Calculated properties

crystal & space group & functional & result \\
\hline
silver magnesium fluoride Ag$_2$MgF$_4$ & I4/mmm & r²SCAN & crystallographic density D$_x$ 5.68 g/cm³; formation energy with respect to competing phases 37 meV/atom \\
Cs2Au3O2Cl & R-3m & GGA-PBE & crystallographic density D$_x$ 5.87 g/cm³; formation energy with respect to competing phases 126 meV/atom; E$_{coh}$ per atom 3.07 eV/atom \\
TeS & P3$_2$21 & r2SCAN+D4 & crystallographic density D$_x$ 4.53 g/cm³; formation energy with respect to competing phases 50 meV/atom \\
titanium tantalum sulfide Ti$_3$Ta$_2$S$_6$ & R$\bar{3}$m & r2SCAN+D3 & crystallographic density D$_x$ 6.63 g/cm³; formation energy with respect to competing phases 63 meV/atom; electronic density of states at the Fermi level N(E$_F$) 0.36 per eV per atom \\
nickel iron oxide NiFeO$_3$ & R3 & r²SCAN & crystallographic density D$_x$ 5.70 g/cm³; E$_{coh}$ per atom 4.89 eV/atom \\
CaPtC$_2$N$_2$ & Amm2 & r²SCAN & crystallographic density D$_x$ 4.42 g/cm³; formation energy with respect to competing phases 238 meV/atom; E$_{coh}$ per atom 5.87 eV/atom \\
Ca2Ir2Cd & Immm & r²SCAN & crystallographic density D$_x$ 8.80 g/cm³; formation energy with respect to competing phases 71 meV/atom; E$_{coh}$ per atom 4.30 eV/atom; electronic density of states at the Fermi level N(E$_F$) 0.46 per eV per atom \\
rhodium iridium carbide Rh$_2$Ir$_7$C & R3m & r²SCAN & crystallographic density D$_x$ 19.47 g/cm³; E$_{coh}$ per atom 6.71 eV/atom; electronic density of states at the Fermi level N(E$_F$) 0.902 per eV per atom \\
TaMgAcBaO$_6$ & I$\bar{4}$ & r²SCAN & crystallographic density D$_x$ 8.25 g/cm³; formation energy with respect to competing phases -19 meV/atom; E$_{coh}$ per atom 6.62 eV/atom \\
cesium copper oxide Cs$_4$Cu$_3$O$_4$ & I$\bar{4}$ & r2SCAN+rVV10 & crystallographic density D$_x$ 5.13 g/cm³; E$_{coh}$ per atom 3.39 eV/atom \\
rubidium nickel palladium fluoride Rb$_2$NiPdF$_6$ & P4/mmm & r2SCAN+U & crystallographic density D$_x$ 5.07 g/cm³; formation energy with respect to competing phases 12 meV/atom \\
V3W2Os3 & Pm & r²SCAN & crystallographic density D$_x$ 15.82 g/cm³; formation energy with respect to competing phases 43 meV/atom; E$_{coh}$ per atom 6.99 eV/atom; electronic density of states at the Fermi level N(E$_F$) 0.78 per eV per atom \\
Ta-V-Os-Ir compound Ta$_4$V$_7$Os$_2$Ir$_3$ & P1 & r²SCAN & crystallographic density D$_x$ 14.32 g/cm³; formation energy with respect to competing phases 48 meV/atom; E$_{coh}$ per atom 6.84 eV/atom; electronic density of states at the Fermi level N(E$_F$) 0.67 per eV per atom \\
cesium lithium cadmium telluride CsLiCd$_2$Te$_3$ & P222$_1$ & r2SCAN+rVV10 & crystallographic density D$_x$ 5.22 g/cm³; formation energy with respect to competing phases 53 meV/atom; E$_{coh}$ per atom 2.65 eV/atom \\
neodymium tungsten nitride Nd$_3$W$_2$N$_6$ & I4/mmm & r²SCAN & crystallographic density D$_x$ 9.52 g/cm³; electronic density of states at the Fermi level N(E$_F$) 0.26 per eV per atom \\
barium lanthanum scandium oxide BaLaScO$_4$ & Cmc2$_1$ & GGA-PBE & crystallographic density D$_x$ 5.74 g/cm³; formation energy with respect to competing phases 47 meV/atom; E$_{coh}$ per atom 6.46 eV/atom \\